Compound & Method & Valence band offset of the film with respect to the substrate [eV] & Conduction band offset of the film with respect to the substrate [eV] \\
\hline
CdGeAs$_2$(100) (I$\bar{4}$2d) with a MgSe(100) (Fm$\bar{3}$m) overlayer & r2SCAN+rVV10 with HSE06 band edges & -0.974 & 1.11 \\
Ca$_4$Bi$_2$O(001) (I4/mmm) with an InSe(0001) (P6$_3$/mmc) overlayer & r2SCAN+rVV10 with HSE06 band edges & -1.76 & -1.56 \\